K2PbCr2O8(0001) in R-3m, K-terminated, with 3 O beneath | r2SCAN meta-GGA | half the trace of the surface stress tensor (tensile positive) 0.3 N/m
CrB-type ScGa(010), Sc-terminated, with Ga beneath | r2SCAN meta-GGA | half the trace of the surface stress tensor (tensile positive) 0.8 N/m
Fe3Ir(001) in P4/mmm, terminated by half a plane of Fe, with FeIr beneath | r2SCAN meta-GGA | half the trace of the surface stress tensor (tensile positive) 2.5 N/m
RbYbS2(10-11) in R-3m, terminated by half a plane of S, with half a plane of Yb, half a plane of S and Rb beneath | r2SCAN+rVV10 | half the trace of the surface stress tensor (tensile positive) 0.6 N/m